Computed values

With r2SCAN meta-GGA, we obtain for hexagonal GaNiMn [#194] a density of 7.83 g/cm³, an energy above competing phases of -29 meV/atom, a cohesive energy of 3.94 eV/atom and a states at Fermi level of 0.39 per eV per atom. With r2SCAN meta-GGA, we obtain for Ti3WN4 [Pm-3m] a density of 8.28 g/cm³, a cohesive energy of 6.59 eV/atom and a states at Fermi level of 0.49 per eV per atom. Calculations on Ca10InNb5O24 [P1] with HSE06 hybrid DFT yield a density of 4.45 g/cm³ and an energy above competing phases of 13 meV/atom. With r2SCAN+rVV10, we obtain for Nb4P3N [#194] a density of 6.78 g/cm³, an energy above competing phases of 88 meV/atom, a cohesive energy of 6.42 eV/atom and a states at Fermi level of 0.28 per eV per atom. Calculations on ZrHf3C2 [#166] with r2SCAN meta-GGA yield a density of 10.79 g/cm³, an energy above competing phases of 18 meV/atom, a cohesive energy of 7.47 eV/atom and a states at Fermi level of 0.30 per eV per atom. With r2SCAN+D3(BJ), we obtain for BiInSnSe [#156] a density of 6.516 g/cm³, a mean distance to the nearest neighbour of 2.780 Å, a lattice constant a of 4.326 Å, a lattice constant c of 8.200 Å and a mean distance from the Bi site to its 3 nearest neighbours of 2.874 Å. Calculations on AlSc2FeCoO7 [#186] with r2SCAN+U yield a density of 4.31 g/cm³ and an energy above competing phases of 50 meV/atom. With r2SCAN meta-GGA, we obtain for Co0.66B0.1P0.24 metallic glass (remark: a learned potential made the glass) a density of 7.593 g/cm³, a mean coordination of 11.135, a mean bond length of 2.404 Å and a formation energy of -0.174 eV/atom. With r2SCAN meta-GGA, we obtain for Fe7Zr2 [#12] a density of 7.55 g/cm³, an energy above competing phases of 29 meV/atom, a cohesive energy of 5.01 eV/atom and a states at Fermi level of 0.57 per eV per atom. With r2SCAN meta-GGA, we obtain for Mg4SSe2Te [#160] a density of 3.193 g/cm³, a mean distance to the nearest neighbour of 2.554 Å, a lattice constant a of 4.234 Å, a lattice constant c of 41.68 Å and a mean distance from the Mg site to its 4 nearest neighbours of 2.601 Å. With r2SCAN+rVV10, we obtain for ScSbS4 [#2] a density of 3.39 g/cm³, an energy above competing phases of 168 meV/atom and a cohesive energy of 4.11 eV/atom. Calculations on Cr2Ti2CN [#74] with r2SCAN meta-GGA yield a density of 5.921 g/cm³, a mean distance to the nearest neighbour of 1.987 Å, a lattice constant a of 4.242 Å, a lattice constant b of 4.244 Å, a lattice constant c of 14.07 Å and a mean distance from N to its 6 nearest neighbours of 2.083 Å.